SrV(AsO4)2 (C2/m) by r2SCAN+U => hole effective mass along the b axis 3.5 m0, effective mass of holes at 3° to the bc-plane normal 15 m0
MnCu4In (P6_3mc) by r²SCAN => μ_0M_s 0.60 T, degree of spin polarisation at the Fermi energy 34 %
Pt4Sn (P4/m) by r²SCAN => modulus of elasticity in shear 55 GPa, modulus of elasticity in tension 152 GPa
Li5TaO5 (C2/c) by r²SCAN => me* along b 0.63 m0, electron effective mass at 6° from the a axis 0.86 m0, electron mass 6° off the ab-plane normal 0.92 m0
CsRbNaAs (P6_3mc) by r²SCAN (remark: doubtful: two programs disagree under PBEsol) => orientationally averaged effective hole mass (harmonic average) 1.137 m0
Zr2NiSi (Amm2) by r²SCAN => ρλ figure of merit along the worst transport axis 16.8 ×10⁻¹⁶ Ω m², transport spin polarization 6 %
BAM (MgAlB14), at 300 K by r²SCAN (remark: metallic, and in good metals electrons carry most of the heat; the lattice part leaves out scattering by electrons, so may be too high) => single-grain lattice thermal conductivity κl (a axis, 100 nm grain) 10 W/(m·K), lattice thermal conductivity κL of an individual 100 nm crystallite along the b axis 5.8 W/(m·K), lattice contribution to the thermal conductivity along c within one grain of size 100 nm 7.4 W/(m·K)
Nd4S3Br6 (C2/c), at 300 K by r2SCAN+rVV10 => single-grain lattice thermal conductivity κl (a axis, 100 nm grain) 0.48 W/(m·K), lattice thermal conductivity κL of an individual 100 nm crystallite along the b axis 0.50 W/(m·K), lattice contribution to the thermal conductivity along c within one grain of size 100 nm 0.79 W/(m·K)
Mg(NH3)2Cl2 (C2/m), Li-for-Mg substitution by r2SCAN+rVV10 with HSE06 band edges (remark: The perfect crystal gains by a distortion that a defect or a carrier set off in another calculation, so it is probably unstable at 0 K, and these numbers are for the undistorted form) => ZPL of the conduction-band-to-defect transition (initial charge state 0) 5.28 eV, relaxation energy for electron capture in charge state 0 1.16 eV, ⟨ħω⟩ (e⁻ capture, initial q = 0) 98 meV, classical electron capture barrier for charge state 0 3.66 eV, luminescence peak if a centre of charge 0 captures an electron radiatively 4.12 eV, emission bandwidth at room temperature for electron capture by a center of charge 0 0.81 eV
V2Pt2Se5Te3 (P3m1) by rMS-RPBEl => density of electronic states g(E) within roughly 0.4 eV on either side of the Fermi level 0.465 states/eV per atom, DOS spin polarization near EF 59.32 %, maximum local spin moment 1.713 Bohr magnetons
In5AlP4Sb2 (P3m1), +1.5% uniaxial strain along [1-100] by r2SCAN+D3(BJ)-ATM+SOC => volume per atom 27.6 Å³ per atom
Ni4Sn3Sb (Pmm2) by r²SCAN (remark: metallic, and in good metals electrons carry most of the heat) => bulk-to-shear modulus ratio 2.16, longitudinal wave velocity 4.86 km s⁻¹, transverse speed of sound 2.60 km s⁻¹, average sound speed v_avg 2.91 km s⁻¹, Debye temperature θD 337 K, minimum lattice contribution to the thermal conductivity 0.85 W/(m·K)
W2MoTiTe8 (P3m1) by mBEEF (remark: doubtful: the gap is so narrow that the bands may be crossed or inverted) => calculated lowest direct bandgap 0.380 eV
Ni2Si (101)/MnTe (0001) by r2SCAN+rVV10 => shortest film–substrate distance 2.47 Å, interface dipole potential -0.398 eV
La8Rh2IrPt (P2/m) by r²SCAN => La–Ir nearest-neighbor distance 2.83 Å, La–Rh nearest-neighbor distance 2.83 Å, La–Pt nearest-neighbor distance 2.90 Å
Ba2Pd(AsO4)2 (C2/m), p-type conduction by r2SCAN with spin–orbit coupling (remark: The holes are so heavy that they may hop rather than move in bands, which the calculation assumes) => S (600 K, doping 1e+18 cm⁻³) 784 μV/K, S (600 K, doping 1e+19 cm⁻³) 586 μV/K, S (600 K, doping 1e+20 cm⁻³) 387 μV/K, S (600 K, doping 1e+21 cm⁻³) 182 μV/K
ZnCo2F6 (P-31m), at 300 K by r2SCAN+U => wavenumber below which vibrational modes carry 50% of the heat current 76 cm⁻¹, wavenumber below which vibrational modes carry 90% of the heat current 197 cm⁻¹
SrCoAl2 (Cmcm) by r²SCAN => interband ε2 at 0.5 eV 86, interband ε2 at 0.75 eV 40, interband ε2 at 1 eV 27, interband ε2 at 1.25 eV 22, interband ε2 at 1.5 eV 15, interband ε2 at 2 eV 10
V(CO3)2 (P2_1/c), at 300 K by r2SCAN+U => wavenumber below which vibrational modes carry 50% of the heat current 78 cm⁻¹, wavenumber below which vibrational modes carry 90% of the heat current 237 cm⁻¹
rock-salt MgO, +1.5% shear strain between [001] and [110] by LDA => lowest zone-centre optic mode frequency (negative when imaginary) 413.9 cm⁻¹, average electronic part of the relative permittivity 3.098, polarization-averaged long-wavelength refractive index 1.760 [expt.: unstrained MgO (Fm-3m): refractive index 1.74 (at 589 nm); unstrained MgO (NaCl type, Fm-3m): electronic permittivity 3]
PaPuN2Se (I4mm) by r²SCAN => μ_0M_s 0.63 T
BaSr3HfSnO7S(100) surface (C2/m) by r²SCAN => surface energy per unit area 1.10 J/m²
Sr3As14 (P2_1/c) by r2SCAN+rVV10 => effective mass of holes at 11° to the bc-plane normal 0.73 m0, hole effective mass at 11 degrees from the crystallographic c direction 0.92 m0, hole effective mass along the b axis 1.6 m0
InPO4 (Pnma) by r²SCAN => mh* (∥ c) 1.2 m0, hole effective mass along the b axis 2.9 m0, effective hole mass parallel to a 6.6 m0